Calculated properties

Compound; Space group; measured; Functional; Result
α-Zr₅Si₄; -; density 5.682 g/cm³ (X-ray); r2SCAN; "shear modulus 88.8 GPa; Young's modulus 220 GPa; Poisson ratio 0.24; density 5.67 g/cm³; hydrostatic bulk modulus 140 GPa; universal anisotropy index 0.03"
Ca-Hg-Ga compound Ca₃Hg₂Ga; P4/mmm; -; LDA; lowest optical phonon at the zone centre (negative if imaginary) 50.33 cm⁻¹